DFT results

We ran r²SCAN+rVV10 shifted to the HSE06 gap on monoclinic LaBi₅O₉ [#8] and found that its RI at 589 nm (along a) is 2.54, its index of refraction at 589 nm for light polarized perpendicular to the ab-plane is 2.62 and its refractive index along the b axis at 589 nm is 2.62.
We ran r²SCAN shifted to the HSE06 gap on orthorhombic YScS₃ [#62] and found that its RI at 589 nm (along a) is 2.97, its refractive index along the b axis at 589 nm is 3.05 and its c-axis refractive index at 589 nm is 3.01.
We ran r²SCAN shifted to the HSE06 gap on orthorhombic RbBeVO₄ [#33] and found that its RI at 589 nm (along a) is 1.86, its refractive index along the b axis at 589 nm is 1.85 and its c-axis refractive index at 589 nm is 1.85.
We ran r²SCAN+U shifted to the HSE06 gap on monoclinic AgCoTeO₆ [#9] and found that its index of refraction at 589 nm along a principal axis tilted 45° from a is 4.06, its refractive index (589 nm, 42° from c) is 3.49 and its refractive index along the b axis at 589 nm is 3.08.
When orthorhombic YAgSeS [#35] is calculated with r²SCAN shifted to the HSE06 gap, the RI at 589 nm (along a) is 2.91, the refractive index along the b axis at 589 nm is 2.96 and the c-axis refractive index at 589 nm is 2.90.
When α-BaZn2As2 [Pnma] is calculated with r²SCAN shifted to the HSE06 gap, the RI at 589 nm (along a) is 4.21, the refractive index along the b axis at 589 nm is 3.91 and the c-axis refractive index at 589 nm is 4.39.
When orthorhombic AlSnF₅ [#71] is calculated with r²SCAN shifted to the HSE06 gap, the RI at 589 nm (along a) is 1.66, the refractive index along the b axis at 589 nm is 1.62 and the c-axis refractive index at 589 nm is 1.60.
When monoclinic Ba₂CaAg₂CuF₁₄ [#15] is calculated with r²SCAN shifted to the HSE06 gap, the refractive index (589 nm, 38° from c) is 1.83, the refractive index for 589 nm light polarised at an angle of 25° to the b-axis is 2.01 and the index of refraction at 589 nm along a principal axis tilted 36° from a is 1.97.